barium manganese arsenide (BaMnAs) in P4/nmm / SevenNet-0 (machine-learned potential) (remark: doubtful: it relaxed to a cell whose proportions differ from the given one's by over 8%) / lowest zone-center optical phonon frequency (negative if imaginary) 38.94 cm⁻¹
barium copper vanadium sulfide (Ba2Cu3VS6) in C2/c / r²SCAN / E_hull 23 meV/atom / atomisation energy per atom 4.44 eV/atom / mass per unit volume 4.46 g/cm^3